First-principles data

DFT (r2SCAN) predicts that Nb₁₁Ti (space group Cmmm, orthorhombic) (uniaxially strained by -1% along [100]) has a lattice constant a of 4.620 Å, a lattice constant b of 14.09 Å, a lattice constant c of 6.604 Å, a density of 8.262 g/cm³, a mean distance to the nearest neighbour of 2.837 Å and a longest distance from Nb to its first shell of neighbours of 2.901 Å.
DFT (r2SCAN) predicts that GaLaSi (space group Pmma, orthorhombic) has a unscreened plasma energy of free electrons of 3.11 eV, a least unscreened plasma energy over polarisations of 2.20 eV, a lowest plasmon of 13.34 eV, a plasmonic quality −ε1/ε2 at 633 nm of 0.11, a sunlight absorbed by an opaque piece of 44 % and a daylight through a 10 nm film of 29 %.
PET-OMat-S (machine-learned potential) gives AuCl₆Ti (space group P-1, triclinic) (remark: doubtful: it includes the strain energy of another functional's geometry) a formation energy of -1.2 eV per atom.
DFT (r2SCAN) gives CuIrMg₄ (space group I422, tetragonal) a formation energy of -0.3 eV per atom.
DFT (r2SCAN) predicts that GaNSc₄Sn (space group Cmcm, orthorhombic) has a states at the Fermi level per eV per atom of its element (Sc 3d) of 0.15, a states at the Fermi level per eV per atom of its element (Ga 4s) of 0.001, a states at the Fermi level per eV per atom of its element (Ga 4p) of 0.041, a states at the Fermi level per eV per atom of its element (Sn 5s) of 0.001, a states at the Fermi level per eV per atom of its element (Sn 5p) of 0.016 and a states at the Fermi level per eV per atom of its element (N 2p) of 0.004.
HSE06+SOC gives electrons in InAlO3 (space group P63/mmc) a Seebeck coefficient at 300 K (doping 1e+18 per cm³) of -338 μV/K, a Seebeck coefficient at 300 K (doping 1e+19 per cm³) of -155 μV/K and a Seebeck coefficient at 300 K (doping 1e+20 per cm³) of -43 μV/K.
DFT (r2SCAN) gives F₆LiTa (space group R-3, rhombohedral) a rms displacement along one axis at 298 K (Li) of 0.139 Å, a rms displacement along one axis at 298 K (Ta) of 0.105 Å and a rms displacement along one axis at 298 K (F) of 0.145 Å.
r2SCAN with HSE06 band edges gives zirconium-site aluminum in ordered Hf₀.₂₅Zr₀.₇₅O₂ (space group I-42m, tetragonal) (2b site (0, 0, 0.5), under growth conditions most favorable to the defect) a formation energy with Fermi level at valence band top (charge +3) of -1.30 eV, a formation energy with Fermi level at valence band top (charge 0) of 2.55 eV and a formation energy with Fermi level at valence band top (charge -1) of 3.52 eV.